Calculated properties

When antifluorite Mg₂C is calculated with vdW-DF-cx, the unit cell volume (Z = 4) is 165.9 Å³ and the volume per atom is 13.83 Å³.

We ran DFT (PBEsol) on Sn2GeN4 (Imma) and found that its conventional cell volume is 339.9 Å³, its number of atoms in the cell is 28 and its volume per atom is 12.14 Å³.

We ran r²SCANh on RbAg2SbS4 (P3221) and found that its unit cell volume (24 atoms) is 645.4 Å³.

We ran r²SCAN+rVV10 on OsTm₄TbTe₄ (#11) and found that its cell volume (Z = 2) is 560.4 Å³.

We ran r²SCAN+rVV10 on CuRb₂Br₄ (#123) and found that its unit-cell volume (Z = 1) is 252.1 Å³.

When SnYP₂ (#129) is calculated with r2SCAN meta-GGA, the cell volume is 183.4 Å³, the number of atoms in the cell is 8 and the volume per atom is 22.93 Å³.

When In₂AgLiS₄ (#82) is calculated with r2SCAN meta-GGA, the volume of the conventional unit cell is 379.7 Å³, the number of atoms in the cell is 16 and the volume per atom is 23.73 Å³.

We ran HSE12s on GaAg₂PtSc₄ (#166) and found that its cell volume (hexagonal axes, Z = 3) is 461.8 Å³ and its volume per atom is 19.24 Å³.

We ran AM05 on CaCdZn3Se5 (Imm2) and found that its unit cell volume (Z = 2) is 512.6 Å³.

We ran r2SCAN meta-GGA on Y5Ga4 (Pnma) and found that its unit-cell volume (36 atoms) is 897.1 Å³.

We ran r2SCAN meta-GGA on HgGaF4 (P-1) and found that its unit cell volume (Z = 2) is 184.7 Å³.

When ScHfN (P-6m2) is calculated with DFT-LDA, the unit cell volume (Z = 2) is 87.90 Å³.

We ran PET-OMAD-S (machine-learned potential) on Ba2STe (R-3m) and found that its unit cell volume (hexagonal axes, 12 atoms) is 438.3 Å³.

When Zn3SSeTe (Imm2) is calculated with r2SCAN meta-GGA, the conventional cell volume (12 atoms) is 281.5 Å³.

We ran r2SCAN meta-GGA on Cu₃MoTe₄ (#215) and found that its volume of the conventional unit cell is 204.7 Å³ and its number of atoms in the cell is 8.

We ran DFT (PBEsol) on Co₄RhNb (#216) and found that its volume of the conventional unit cell is 287.0 Å³ and its number of atoms in the cell is 24.

We ran r2SCAN meta-GGA on Sc₂O₃ (#12) and found that its cell volume (Z = 4) is 240.6 Å³ and its volume per atom is 12.03 Å³.

We ran MACE-MPA-0 (machine-learned potential) on ZnMg₂O₃ (#186) and found that its volume of the unit cell (Z = 2) is 146.6 Å³ and its volume per atom is 12.21 Å³.

When NO₂AgF₄ (#87) is calculated with r²SCAN+rVV10, the volume of the unit cell (16 atoms) is 298.1 Å³.

We ran r²SCAN+rVV10 on InSnBi2 (P4/mmm) and found that its unit cell volume (Z = 1) is 114.4 Å³ and its volume per atom is 28.60 Å³.

When SnPdDy (#62) is calculated with r2SCAN meta-GGA, the volume of the conventional unit cell (Z = 4) is 263.0 Å³.

When ordered In₀.₅Al₀.₂₅Ga₀.₂₅S₀.₃₇₅Se₀.₆₂₅ (#6) is calculated with DFT-LDA, the unit cell volume (16 atoms) is 400.0 Å³.

We ran r2SCAN meta-GGA on CePd3As2 (C2/m) and found that its volume of the unit cell (36 atoms) is 660.6 Å³ and its volume per atom is 18.35 Å³.

We ran r2SCAN meta-GGA on Bi₃In₃Cu (#42) and found that its cell volume is 737.9 Å³ and its number of atoms in the cell is 28.